Crystal, Symmetry, Case, Method, Frequency at 50% cumulative lattice thermal conductivity [cm-1], Frequency at 90% cumulative lattice thermal conductivity [cm-1]
Ir3Sn7, Im-3m, at 300 K, DFT-r2SCAN, 46, 110
CoPS, Pbca, at 300 K, DFT-r2SCAN, 137, 243
Y2CrSbO7, Imma, at 600 K, r2SCAN+U, 77, 345
Ba2CuZnO2Se2, P3m1, at 300 K, DFT-r2SCAN, 45, 113
SrIn2As2, P63/mmc, at 600 K, r2SCAN+rVV10, 46, 112
NbV2Al, Fm-3m, at 300 K, DFT-r2SCAN, 143, 239
Sc3ZrO6, P21/m, at 600 K, DFT-r2SCAN, 105, 274
SnGeMoO6, P42nm, at 300 K, DFT-r2SCAN, 89, 228
CuSeO3, P21/c, at 300 K, r2SCAN+rVV10, 49, 153
NaScCl4, Pbcn, at 300 K, r2SCAN+rVV10, 39, 161
Li4P2O7, P-1, at 600 K, DFT-r2SCAN, 59, 170
SrMg2(AsO4)2, P-1, at 300 K, DFT-r2SCAN, 58, 154